Calculated properties

| crystal | symmetry | method | remark | result |
|---|---|---|---|---|
| RhCrCoSe₄ | Cm, No. 8 | r2SCAN meta-GGA | - | conventional cell volume 254.3 Å³; number of atoms in the cell 14 |
| Al₃VMn₂ | P4/mmm, No. 123 | r2SCAN meta-GGA | - | cell volume V 81.96 Å³; number of atoms in the cell 6 |
| AlYLaMg | P4̄3m, No. 215 | vdW-DF2 | - | cell volume 454.9 Å³; number of atoms in the cell 16; volume per atom 28.43 Å³ |
| Cu₂MoTi | P4mm, No. 99 | EAM (force field) | doubtful: it relaxed to a cell whose proportions differ from the given one's by over 8% | cell volume (Z = 1) 58.47 Å³; volume per atom 14.62 Å³ |